Simulation summary

DFT (r2SCAN) predicts that zinc orthostannate (space group Cmmm, #65) has a lowest optical phonon frequency at Γ (imaginary shown as negative) of 74.61 cm-1.
MACE-MPA-0 (machine-learned potential) gives AlC₂Hf₄Si (space group P6̄m2, #187) a lowest optical phonon frequency at Γ (imaginary shown as negative) of 57.89 cm-1.
DFT (r2SCAN) predicts that Sr4Au4As3P (space group Imm2) has a lowest optical phonon frequency at Γ (imaginary shown as negative) of 25.41 cm-1.
DFT (PBEsol) gives Al₃AuNi₄ (space group P4/mmm, #123) a lowest optical phonon frequency at Γ (imaginary shown as negative) of 87.40 cm-1, a basal-plane resistivity due to electron-phonon scattering at room temperature of 7.153 μΩ-cm, a phonon-limited resistivity along the c axis at room temperature of 10.14 μΩ-cm, an electron-phonon coupling constant λ of 0.252 and a mean free path of electrons at room temperature of 12.77 nm.
DFT (r2SCAN) predicts that Cd₂Cu₄S₃Se₃ (space group P3m1, #156) has a lowest optical phonon frequency at Γ (imaginary shown as negative) of 23.05 cm-1.
DFT (PBEsol) predicts that CaCu₄Zn₂ (space group I4/mmm, #139) has a lowest optical phonon frequency at Γ (imaginary shown as negative) of 97.76 cm-1, a basal-plane resistivity due to electron-phonon scattering at room temperature of 10.47 μΩ-cm, a phonon-limited resistivity along the c axis at room temperature of 11.11 μΩ-cm, an electron-phonon coupling constant λ of 0.310 and a mean free path of electrons at room temperature of 11.60 nm.
DFT (PBEsol) gives Ag₄Au₃ (space group Immm, #71) (ε = +3.6% along [010], all other strain components zero) a lowest optical phonon frequency at Γ (imaginary shown as negative) of 30.66 cm-1.
DFT (r2SCAN) gives Cu₂Ga₂Se₅Zn (space group Cm, #8) a lowest optical phonon frequency at Γ (imaginary shown as negative) of 48.79 cm-1.